Computed values

Q: What does DFT-r2SCAN give for platinum vanadium sulfide (PtVS2) in P63/mmc?
A: The ⟨q_Bader⟩(Pt) is 0.13 e, the ⟨q_Bader⟩(V) is 1.38 e and the ⟨q_Bader⟩(S) is -0.75 e.

Task: estimate the r2SCAN+rVV10 result for C8H5BrN4 in P21/c.
Answer: ⟨q_Bader⟩(C) 0.57 e, ⟨q_Bader⟩(H) 0.12 e, ⟨q_Bader⟩(N) -1.28 e and ⟨q_Bader⟩(Br) -0.02 e

Q: What does r2SCAN+rVV10 give for C8H22CeCl3O3 in P-1?
A: The ⟨q_Bader⟩(Ce) is 2.19 e, the ⟨q_Bader⟩(H) is 0.13 e, the ⟨q_Bader⟩(C) is 0.11 e, the ⟨q_Bader⟩(O) is -1.21 e and the ⟨q_Bader⟩(Cl) is -0.73 e.

Task: estimate the DFT-r2SCAN result for AcAsO3 in P21/m.
Answer: ⟨q_Bader⟩(Ac) 2.36 e, ⟨q_Bader⟩(As) 1.68 e and ⟨q_Bader⟩(O) -1.35 e

Q: What does r2SCAN+rVV10 give for C21H14N2OS in P-1?
A: The ⟨q_Bader⟩(C) is 0.11 e, the ⟨q_Bader⟩(H) is 0.07 e, the ⟨q_Bader⟩(O) is -1.24 e, the ⟨q_Bader⟩(N) is -1.27 e and the ⟨q_Bader⟩(S) is 0.36 e.

Task: estimate the r2SCAN+rVV10 result for protactinium chloride (PaCl4) in I41/amd.
Answer: ⟨q_Bader⟩(Pa) 2.52 e and ⟨q_Bader⟩(Cl) -0.63 e

Task: estimate the DFT-r2SCAN result for sodium ruthenium oxide (Na3RuO4) in C2/m.
Answer: ⟨q_Bader⟩(Na) 0.87 e, ⟨q_Bader⟩(Ru) 2.03 e and ⟨q_Bader⟩(O) -1.16 e

Q: What does DFT-r2SCAN give for Hf3Zn intermetallic in Pm-3m?
A: The ⟨q_Bader⟩(Hf) is 0.40 e and the ⟨q_Bader⟩(Zn) is -1.20 e.

Task: estimate the r2SCAN+rVV10 result for CdI6RbSb in P312.
Answer: ⟨q_Bader⟩(Rb) 0.83 e, ⟨q_Bader⟩(Cd) 0.92 e, ⟨q_Bader⟩(Sb) 1.09 e and ⟨q_Bader⟩(I) -0.47 e

Task: estimate the DFT-r2SCAN result for platinum gallium oxide (PtGaO2) in R-3m.
Answer: ⟨q_Bader⟩(Pt) 0.44 e, ⟨q_Bader⟩(Ga) 2.00 e and ⟨q_Bader⟩(O) -1.22 e

Task: estimate the r2SCAN+U result for zinc indium chromium oxide (ZnIn2CrO6) in P1.
Answer: ⟨q_Bader⟩(Zn) 1.36 e, ⟨q_Bader⟩(In) 1.97 e, ⟨q_Bader⟩(Cr) 2.07 e and ⟨q_Bader⟩(O) -1.23 e

Task: estimate the DFT-r2SCAN result for AuIn2 intermetallic in P21/m.
Answer: ⟨q_Bader⟩(Au) -1.01 e and ⟨q_Bader⟩(In) 0.50 e